Simulation summary

BaPd(PO$_{4}$)$_{2}$ (space group C2/m, No. 12), nitrogen atom occupying an oxygen lattice site (NO), Wyckoff position 8j (0.01, 0.26, 0.31)
functional: r2SCAN with HSE06 band edges
zero-phonon line for hole capture in charge state -1: 2.44 eV
reorganization energy for hole capture by the q = -1 defect: 0.68 eV
mean phonon energy of the q → q + 1 hole-capture transition with q = -1: 76 meV
lower bound to the Huang-Rhys S factor for hole capture at a centre in charge state -1: 8.9
classical hole capture barrier (q = -1): 1.14 eV
luminescence peak if a centre of charge -1 captures a hole radiatively: 1.76 eV

YAG (Y$_{3}$Al$_{5}$O$_{12}$) (space group Ia$\bar{3}$d, No. 230), hafnium atom occupying an yttrium lattice site (HfY)
functional: DD-RSH-CAM
remark: further charges may be stable
zero-phonon line for hole capture in charge state 0: 6.68 eV
reorganization energy for hole capture by the q = 0 defect: 1.09 eV
mean phonon energy of the q → q + 1 hole-capture transition with q = 0: 75 meV
classical hole capture barrier (q = 0): 7.18 eV
luminescence peak if a centre of charge 0 captures a hole radiatively: 5.59 eV

TeSeO$_{4}$ (space group Cc, No. 9), chlorine atom occupying an oxygen lattice site (ClO), crystallographic site 4a located at 0.5, 0.25, 0.82
functional: r2SCAN with HSE06 band edges
0–0 transition energy for electron capture starting from charge state 0: 2.23 eV
Franck–Condon relaxation energy on electron trapping by the 0 charge state: 1.67 eV

3R-MoSeS, vacant sulfur site (VS)
functional: r2SCAN+rVV10 with HSE06 band edges
zero-phonon line for hole capture in charge state -1: 0.88 eV
reorganization energy for hole capture by the q = -1 defect: 0.07 eV
luminescence peak if a centre of charge -1 captures a hole radiatively: 0.82 eV
emission FWHM at 300 K for hole capture in charge state -1: 0.14 eV

α-ZnSO$_{4}$, vacant zinc site (VZn)
functional: r2SCAN with HSE06 band edges
remark: By its imaginary polar vibration the perfect crystal would distort at 0 K, and these numbers are for the undistorted form
0–0 transition energy for electron capture starting from charge state -1: 4.30 eV
Franck–Condon relaxation energy on electron trapping by the -1 charge state: 1.95 eV
mean energy of the phonons coupled to electron capture by a center of charge -1: 86 meV
configuration-coordinate crossing-point barrier for electron capture by the -1 charge state: 0.71 eV
emission maximum assuming radiative electron capture by a center of charge -1: 2.35 eV
photoluminescence linewidth at 300 K for recombination of a conduction-band electron with the defect in charge state -1: 1.00 eV

altaite (PbTe), hydrogen interstitial defect (H$_{\mathrm{i}}$)
functional: r2SCAN+rVV10 with HSE06 band edges
0–0 transition energy for electron capture starting from charge state 0: 0.79 eV
Franck–Condon relaxation energy on electron trapping by the 0 charge state: 0.88 eV

C-type Y$_{2}$O$_{3}$, boron atom occupying an yttrium lattice site (BY), crystallographic site 8a located at 0, 0, 0
functional: HSE06 hybrid DFT
0–0 transition energy for electron capture starting from charge state +1: 4.65 eV
Franck–Condon relaxation energy on electron trapping by the +1 charge state: 1.31 eV
mean energy of the phonons coupled to electron capture by a center of charge +1: 47 meV
lower bound on the electron–phonon coupling strength (Huang–Rhys S) for electron capture at defect charge +1: 27.9
configuration-coordinate crossing-point barrier for electron capture by the +1 charge state: 2.11 eV
emission maximum assuming radiative electron capture by a center of charge +1: 3.33 eV